Computed values

Formula	Symmetry	System	Theory	Remark	Result
NiAsTe	P3m1	-	BEEF-vdW	-	lowest zone-centre optic mode frequency (negative when imaginary) 102.7 cm^-1
Ce2NiIr	P21/m	-	DFT (r2SCAN)	-	total DOS at the Fermi energy calculated with SOC 1.66 per eV per atom
TaRhGe	No. 216	-	hybrid DFT (HSE06)	-	calculated min. direct gap 2.25 eV; calculated band gap with SOC 1.63 eV; calculated smallest direct gap including spin–orbit coupling (SOC) 2.07 eV
CaNiGe	No. 12	-	DFT (r2SCAN)	-	worst-axis resistivity scaling figure of merit ρ_0 × λ 29.0 ×10⁻¹⁶ Ω m²
BaMoO4	No. 11	fluorine at the oxygen position (FO), site multiplicity 2, Wyckoff letter e, coordinates 0.36 0.25 0.01	r2SCAN with HSE06 band edges	further charges may be stable	(+1/0) CTL above the VBM 4.04 eV; (+1/0) CTL below the CBM 1.56 eV; (0/−1) CTL above the VBM 5.12 eV; (0/−1) CTL below the CBM 0.48 eV
NdPt2Ge2	No. 139	-	DFT (r2SCAN)	-	average partial charge on neodymium by Bader partitioning 1.68 e; average partial charge on platinum by Bader partitioning -0.95 e; average partial charge on germanium by Bader partitioning 0.11 e
Pd5PtSn2	No. 55	-	DFT (r2SCAN)	-	Pd 4d projected DOS at the Fermi level (states/eV per Pd atom) 0.23; Pt 5d projected DOS at the Fermi level (states/eV per Pt atom) 0.31; Sn 5s projected DOS at the Fermi level (states/eV per Sn atom) 0.015; Sn 5p projected DOS at the Fermi level (states/eV per Sn atom) 0.030
Mg2Cd3SSe4	No. 160	+0.75% (0001) biaxial strain	DFT (r2SCAN)	-	lowest zone-centre optic mode frequency (negative when imaginary) 26.66 cm^-1; ⟨ε_∞⟩ 5.342; mean long-wavelength refractive index 2.311
Hf2S	No. 194	+1.5% (0001) biaxial strain	hybrid DFT (HSE06)	-	calculated electronic band gap 0.00 eV
Ba2HfSnO6	No. 225	300 K	DFT (r2SCAN)	-	frequency ω at which the normalized cumulative κ_L of 100 nm grains reaches 50% 136 cm^-1; frequency ω at which the normalized cumulative κ_L of 100 nm grains reaches 90% 306 cm^-1
MgInMoO4	No. 74	3d core orbital of molybdenum, reference: molybdenum, in space group 229	DFT (r2SCAN)	-	initial-state contribution to the core-level shift -0.43 eV
Y2ZrN3	No. 164	-	DFT (r2SCAN)	-	net magnetization 0.00 μB/atom
CsRb2BP2	No. 15	-	r2SCAN+rVV10 shifted to the HSE06 gap	-	calculated absorption onset energy minus bandgap 0.37 eV; photon energy at which the direct absorption coefficient reaches 10 μm⁻¹ 2.87 eV; α at 589 nm (direct transitions only) 0.00 per μm; limiting efficiency of a 0.5-micrometre-thick solar cell based on the direct absorption spectrum 6.3 %
ramsdellite MnO2	-	-	r2SCAN+U	-	shear elastic modulus 83 GPa; Young's modulus 211 GPa
GaAlSb2	No. 160	-	HSE06 + SOC	-	intrinsic Seebeck coefficient along the a axis at 600 K -445 μV K⁻¹; intrinsic Seebeck coefficient along the a axis at 900 K -292 μV K⁻¹; Seebeck coefficient S_c of the undoped material at 600 K -199 μV K⁻¹; Seebeck coefficient S_c of the undoped material at 900 K -125 μV K⁻¹
Cd8Te7Se	F-43m	Se on Te's site, site 4a at 0 0 0, in the growth that favours it most	r2SCAN+rVV10 with HSE06 band edges	-	formation energy (charge 0, Fermi level at VBM) 0.01 eV
ScRhAgAu	Pmmm	-	DFT (r2SCAN)	-	electronic DOS at the Fermi energy 0.13 per eV per atom
monoclinic CoSb2	No. 14	p-type transport	HSE06 + SOC	-	thermopower at 300 K for a doping level of 1e+18 cm⁻³ 8 μV K⁻¹; thermopower at 300 K for a doping level of 1e+19 cm⁻³ 9 μV K⁻¹; thermopower at 300 K for a doping level of 1e+20 cm⁻³ 17 μV K⁻¹; thermopower at 300 K for a doping level of 1e+21 cm⁻³ 23 μV K⁻¹
YNiGe3	No. 65	-	DFT (r2SCAN)	-	Y rms displacement from equilibrium along a, ⟨u_a²⟩^(1/2), at 298 K 0.076 Å; RMS atomic displacement (Y, b axis, 298 K) 0.077 Å; root-mean-square displacement of yttrium along the c axis at 298 K 0.074 Å; Ni rms displacement from equilibrium along a, ⟨u_a²⟩^(1/2), at 298 K 0.079 Å; RMS atomic displacement (Ni, b axis, 298 K) 0.067 Å; root-mean-square displacement of nickel along the c axis at 298 K 0.081 Å
stibioclaudetite (SbAsO3)	-	tin at the antimony position (SnSb)	hybrid DFT (HSE06)	-	(+1/0) CTL above the VBM 1.21 eV; (+1/0) CTL below the CBM 3.29 eV; (0/−1) CTL above the VBM 1.67 eV; (0/−1) CTL below the CBM 2.83 eV
C12H14N4O2	P21/c	-	r2SCAN + SOC	-	bandgap (r2SCAN, SOC included) 3.33 eV
Cs2ScBr5	No. 107	-	r2SCAN+rVV10	-	occupation n_5p per Cs atom 6.0; mean energy of the filled cesium 5p states measured from the valence band edge -6.62 eV; occupation n_3d per Sc atom 1.6; occupation n_4p per Br atom 5.5; mean energy of the filled bromine 4p states measured from the valence band edge -1.20 eV
SrMn2CrF8	Cmmm	-	r2SCAN+U	-	stiffness coefficient c44 9.6 GPa; stiffness coefficient c55 29.8 GPa; stiffness coefficient c66 4.4 GPa
In3TeCl7	No. 8	-	r2SCAN+rVV10	-	volume per atom 28.1 A^3/atom